Within DFT (PBEsol), Cr3Au5 (space group Cmmm) (remark: not the ground state; doubtful: it relaxed to a cell whose proportions differ from the given one's by over 8%) is found to have a total magnetic moment per formula unit of 12.05 μB.

Within r²SCAN+rVV10, Sr4Cr5O9 (space group Cmmm) is found to have a total magnetic moment per formula unit of 0.00 μB.